La2O2Se in P-3m1 by PBEsol → unit cell volume 100.5 Å³, number of formula units Z 1, volume per atom 20.11 Å³
Sb2STe2 in R3m by PBE+D3(BJ) → unit cell volume (hexagonal axes) 426.6 Å³, number of atoms in the cell 15, volume per atom 28.44 Å³
Ta3Cr5 in Cmmm by OFR2 → unit cell volume (16 atoms) 217.9 Å³
AgAl3 in P-6m2 by LDA → unit cell volume 63.64 Å³, number of formula units Z 1, volume per atom 15.91 Å³
cubic AlN in F-43m by PBE+D3 → unit cell volume 84.66 Å³, number of formula units Z 4, volume per atom 10.58 Å³
Ba2IrCuAl4 in Amm2 by r2SCAN → unit cell volume (16 atoms) 382.4 Å³
NiPt5 in Cmmm by r2SCAN → unit cell volume (Z = 2) 179.3 Å³
Sc31PdAg32 in Im-3m by PBEsol → unit cell volume 2456 Å³, number of atoms in the cell 128
Pd3Pt in P6_3/mmc by PBEsol → unit cell volume 118.0 Å³, number of formula units Z 2
ZrCrGe in P-62m by r2SCAN → unit cell volume (9 atoms) 152.5 Å³
ordered Hf0.8Ti0.2N in I4/m by r2SCAN → unit cell volume 225.2 Å³, number of atoms in the cell 20, volume per atom 11.26 Å³
Ca4Ni4Ga in C2/m by r2SCAN → unit cell volume (18 atoms) 363.6 Å³
Mo3AlGa2Sb3 in Fmm2 by PBEsol → unit cell volume 608.3 Å³, number of atoms in the cell 36, volume per atom 16.90 Å³
AgCuZn2 in Pmm2 by PET-OMAD-S (machine-learned potential) → unit cell volume (Z = 1) 55.19 Å³
wurtzite AlP in P6_3mc by PBE → unit cell volume 83.44 Å³, number of atoms in the cell 4
La2SnBr2 in R-3m by r²SCAN+D3(BJ) → unit cell volume (hexagonal axes, 15 atoms) 538.0 Å³
In3GaTeSe3 in Pm by rev-vdW-DF2 → unit cell volume 241.7 Å³, number of formula units Z 1
BaTm2ZnO5 in Pnma by B3LYP → unit cell volume (Z = 4) 495.4 Å³
C15H9NO6 in P-1 by r²SCAN+rVV10 → unit cell volume 587.1 Å³, number of formula units Z 2
TiTaNbC3 in Imm2 by PBEsol (remark: doubtful: it relaxed to a cell whose proportions differ from the given one's by over 8%) → unit cell volume (12 atoms) 127.7 Å³, volume per atom 10.64 Å³
Hg2SCN in C2/m by optB88-vdW → unit cell volume 459.8 Å³, number of atoms in the cell 20, volume per atom 22.99 Å³
Fe6GaTl in P4/mmm by BEEF-vdW → unit cell volume 107.4 Å³, number of atoms in the cell 8
monoclinic Ga2S3 in Cc by PBE → unit cell volume (Z = 4) 460.3 Å³
RuCuAl2 in P63mc by TM → unit cell volume 113.5 Å³, number of formula units Z 2
GaAl2N3 in P3m1 by PBEsol → unit cell volume 129.3 Å³, number of formula units Z 2, volume per atom 10.77 Å³
GaSF in P3m1 by r²SCAN+rVV10 → unit cell volume (3 atoms) 57.16 Å³, volume per atom 19.05 Å³
Ag in Im-3m by PBE → unit cell volume (2 atoms) 35.97 Å³
LiGdNiGe in F-43m by r2SCAN → unit cell volume 251.5 Å³, number of atoms in the cell 16, volume per atom 15.72 Å³
Mg2HgZn2Se5 in R3m by PBEsol → unit cell volume (hexagonal axes) 752.5 Å³, number of atoms in the cell 30, volume per atom 25.08 Å³
TiTaInC in P63mc by PBEsol → unit cell volume 119.0 Å³, number of formula units Z 2
wolframite InTaO4 in P2/c by PBEsol → unit cell volume (12 atoms) 144.4 Å³
TiFeSn in F-43m by r2SCAN → unit cell volume (Z = 4) 225.4 Å³